HSE06 run on MoMnPt4Al2 (P4mm, No. 99) finished: magnetic moment = 0.00 μB/formula unit
r2SCAN+rVV10 run on HgWO4 (I41/a, No. 88) finished: magnetic moment per formula unit = 0.00 μB
r2SCAN run on TiTa2Al2C4 (R-3m, No. 166) finished: net magnetic moment = 0.00 μB per formula unit
LDA run on Sr3Ni4In4 (I-43m, No. 217) finished: total magnetic moment per formula unit = 0.00 μB
r2SCAN run on Cu3SiO5 (Pc, No. 7) finished: magnetic moment = 0.00 μB per formula unit
r2SCAN run on MgZnBe2Se4 (Pc, No. 7) finished: total spin moment = 0.00 μB/formula unit
PBEsol run on TaMn2Al (Fm-3m) finished: total magnetic moment = 1.99 μB/formula unit
PBEsol+SOC run on 2H-VTe2 (P63/mmc, No. 194) (remark: other calculations of this phase find no net moment) finished: net magnetic moment = 0.90 μB per formula unit
r2SCAN run on vysotskite (PdS) (P42/m, No. 84) finished: total spin moment = 0.00 μB per formula unit
BEEF-vdW run on CrGeO4 (I41md, No. 109) finished: magnetic moment = 2.00 μB/formula unit
r2SCAN run on MgMoAl4 (F-43m, No. 216) finished: net magnetic moment = 0.00 μB/formula unit
HSE06 run on MnFe2Pt (I4/mmm, No. 139) (remark: not the ground state) finished: net magnetic moment per f.u. = 10.73 μB
r2SCAN run on Pt9In2Bi (P4/mmm) finished: magnetic moment per formula unit = 0.00 μB
r2SCAN+rVV10 run on CsRbNbCl6 (P-31c, No. 163) finished: total spin moment per formula unit = 1.00 μB
PBE run on Pb2HfRuO6 (I4/m, No. 87) (remark: another spin order may be lower) finished: magnetic moment = 2.0 μB per formula unit
PBE+U run on MnFe2Al2O7 (Cc, No. 9) finished: total spin moment = 0.00 μB/formula unit
r2SCAN run on TlAgMgHgSe4 (I-4, No. 82) finished: net moment = 0.00 μB/formula unit
r2SCAN+rVV10 run on HfTeS (P3m1) finished: magnetic moment = 0.00 μB/formula unit
HSE06+D3 run on NaPb2IF4 (P4mm, No. 99) finished: magnetic moment per formula unit = 0.00 μB
r2SCAN+rVV10 run on SrLaCo2O5 (P4/mmm) (remark: another spin order may be lower) finished: net magnetic moment = 5.83 μB per formula unit
r2SCAN+U run on Cu5V12O30 (P-1, No. 2) (remark: the magnetic order is undecided) finished: magnetic moment = 7.00 μB per formula unit
LDA run on HfNbTi2O8 (P-4m2, No. 115) (remark: another spin order may be lower) finished: magnetic moment = 0.72 μB/formula unit
r2SCAN+D3 run on szomolnokite (FeSO4·H2O) (remark: D3 may have made this false; in its own antiferromagnetic order) finished: net magnetic moment per f.u. = 0.00 μB
r2SCAN+U+rVV10 run on Ca3Mn5Cl16 (Cm, No. 8) finished: total spin moment = 5.00 μB per formula unit